First-principles data

Within r²SCAN+rVV10 and r²SCAN, BaTeS$_{3}$ (Pna2$_{1}$, No. 33) is found to have a highest thickness-shear piezoelectric coupling K² of 3.4 %, a highest transverse thin-film piezoelectric coefficient e$_{31}$,f of 0.22 C/m² and a maximum harvesting FOM (e$_{31}$,f)²/(ε_0ε_r) of 0.42 GPa.

MnFe(PO$_{4}$)$_{2}$ (Pmn2$_{1}$, No. 31) was studied in r²SCAN+U and HSE06, where its highest thickness-shear piezoelectric coupling K² equals 1.0 %, its highest transverse thin-film piezoelectric coefficient e$_{31}$,f equals 0.77 C/m² and its maximum harvesting FOM (e$_{31}$,f)²/(ε_0ε_r) equals 8.0 GPa.

Zn$_{3}$P$_{2}$S$_{8}$ (P$\bar{4}$n2, No. 118) was studied in r2SCAN, where its highest thickness-shear piezoelectric coupling K² equals 0.0 %, its highest transverse thin-film piezoelectric coefficient e$_{31}$,f equals 0.00 C/m² and its maximum harvesting FOM (e$_{31}$,f)²/(ε_0ε_r) equals 0 GPa.

Within r2SCAN, La$_{3}$CuGeS$_{7}$ (P6$_{3}$, No. 173) is found to have a highest thickness-shear piezoelectric coupling K² of 5.2 %, a highest transverse thin-film piezoelectric coefficient e$_{31}$,f of 0.75 C/m² and a maximum harvesting FOM (e$_{31}$,f)²/(ε_0ε_r) of 3.7 GPa.

Within r²SCAN+rVV10 and r²SCAN, MgHg2CdSe4 (I-42m) is found to have a highest thickness-shear piezoelectric coupling K² of 4.1 %, a highest transverse thin-film piezoelectric coefficient e$_{31}$,f of 0.40 C/m² and a maximum harvesting FOM (e$_{31}$,f)²/(ε_0ε_r) of 1.2 GPa.

Within r2SCAN, catamarcaite Cu$_{6}$GeWS$_{8}$ is found to have a highest thickness-shear piezoelectric coupling K² of 0.0 %, a highest transverse thin-film piezoelectric coefficient e$_{31}$,f of 0.02 C/m² and a maximum harvesting FOM (e$_{31}$,f)²/(ε_0ε_r) of 0 GPa.

CdGaSbTe (R3m, No. 160) was studied in r²SCAN+rVV10 and r²SCAN, where its highest thickness-shear piezoelectric coupling K² equals 0.3 %, its highest transverse thin-film piezoelectric coefficient e$_{31}$,f equals 0.12 C/m² and its maximum harvesting FOM (e$_{31}$,f)²/(ε_0ε_r) equals 0.1 GPa.

CdZn7Se8 (F-43m) was studied in r2SCAN, where its highest thickness-shear piezoelectric coupling K² equals 0.0 %, its highest transverse thin-film piezoelectric coefficient e$_{31}$,f equals 0.03 C/m² and its maximum harvesting FOM (e$_{31}$,f)²/(ε_0ε_r) equals 0 GPa.

Within r²SCAN+rVV10 and r²SCAN, CaLa$_{2}$Se$_{4}$ (I$\bar{4}$2d, No. 122) is found to have a highest thickness-shear piezoelectric coupling K² of 1.9 %, a highest transverse thin-film piezoelectric coefficient e$_{31}$,f of 0.42 C/m² and a maximum harvesting FOM (e$_{31}$,f)²/(ε_0ε_r) of 0.92 GPa.

Within r²SCAN and HSE06, GdY$_{7}$O$_{12}$ (I2$_{1}$2$_{1}$2$_{1}$, No. 24) is found to have a highest thickness-shear piezoelectric coupling K² of 0.0 %, a highest transverse thin-film piezoelectric coefficient e$_{31}$,f of 0.01 C/m² and a maximum harvesting FOM (e$_{31}$,f)²/(ε_0ε_r) of 0 GPa.

ordered Ga$_{0.25}$Al$_{0.75}$Sb (P$\bar{4}$3m, No. 215) was studied in r²SCAN+rVV10 and r²SCAN, where its highest thickness-shear piezoelectric coupling K² equals 0.3 %, its highest transverse thin-film piezoelectric coefficient e$_{31}$,f equals 0.12 C/m² and its maximum harvesting FOM (e$_{31}$,f)²/(ε_0ε_r) equals 0.1 GPa.

Within r²SCAN+rVV10 and r²SCAN, Cu$_{2}$GaAlTe$_{4}$ (I$\bar{4}$, No. 82) is found to have a highest thickness-shear piezoelectric coupling K² of 0.1 %, a highest transverse thin-film piezoelectric coefficient e$_{31}$,f of 0.07 C/m² and a maximum harvesting FOM (e$_{31}$,f)²/(ε_0ε_r) of 0 GPa.

Within r2SCAN, TlBiP$_{2}$S$_{6}$ (P2$_{1}$, No. 4) is found to have a highest thickness-shear piezoelectric coupling K² of 17.3 %, a highest transverse thin-film piezoelectric coefficient e$_{31}$,f of 0.65 C/m² and a maximum harvesting FOM (e$_{31}$,f)²/(ε_0ε_r) of 2.0 GPa.

Within r²SCAN+rVV10 and r²SCAN, Rb$_{6}$HgSe$_{4}$ (P6$_{3}$mc, No. 186) is found to have a highest thickness-shear piezoelectric coupling K² of 13.5 %, a highest transverse thin-film piezoelectric coefficient e$_{31}$,f of 0.46 C/m² and a maximum harvesting FOM (e$_{31}$,f)²/(ε_0ε_r) of 2.7 GPa.

CaAl$_{2}$Sb$_{2}$O$_{7}$ (R32, No. 155) was studied in r2SCAN, where its highest thickness-shear piezoelectric coupling K² equals 0.4 %, its highest transverse thin-film piezoelectric coefficient e$_{31}$,f equals 0.17 C/m² and its maximum harvesting FOM (e$_{31}$,f)²/(ε_0ε_r) equals 0.34 GPa.

Ca$_{2}$ZnBi$_{2}$ (Cmc2$_{1}$, No. 36) was studied in r²SCAN+rVV10 and r²SCAN, where its highest thickness-shear piezoelectric coupling K² equals 25.6 %, its highest transverse thin-film piezoelectric coefficient e$_{31}$,f equals 1.75 C/m² and its maximum harvesting FOM (e$_{31}$,f)²/(ε_0ε_r) equals 9.7 GPa.

Within r2SCAN, ZnO (P63mc) is found to have a highest thickness-shear piezoelectric coupling K² of 11.1 %, a highest transverse thin-film piezoelectric coefficient e$_{31}$,f of 1.10 C/m² and a maximum harvesting FOM (e$_{31}$,f)²/(ε_0ε_r) of 13.6 GPa.

La$_{5}$InSe$_{8}$ (I$\bar{4}$, No. 82) was studied in r²SCAN+rVV10 and r²SCAN, where its highest thickness-shear piezoelectric coupling K² equals 3.2 %, its highest transverse thin-film piezoelectric coefficient e$_{31}$,f equals 0.61 C/m² and its maximum harvesting FOM (e$_{31}$,f)²/(ε_0ε_r) equals 1.6 GPa.